Calculated properties

r2SCAN+rVV10 gives CoVSe4 (space group Pmn21) a DOS at the Fermi level of 0.28 per eV per atom.

DFT (r2SCAN) gives Ca₂IrAg (space group P4/mmm) a DOS at the Fermi level of 0.27 per eV per atom.

r2SCAN+rVV10 gives Pb₃SnSe₄ (space group P4/mmm) a DOS at the Fermi level of 0.004 per eV per atom.

DFT (r2SCAN) predicts that Sc₄AgAu₂Ga (space group R3̄m) has a DOS at the Fermi level of 0.61 per eV per atom.